| Formula | Space group | Theory | Remark | Ionic Pockels coefficient r33 [pm/V] | Ionic Pockels coefficient r22 [pm/V] | Ionic Pockels coefficient r51 [pm/V] | Ionic Pockels coefficient r13 [pm/V] |
|---|---|---|---|---|---|---|---|
| rhombohedral ordered ZnSe0.8S0.2 | R3m | r2SCAN meta-GGA | signs depend on the cell's orientation | 0.26 | -0.24 | -0.17 | -0.16 |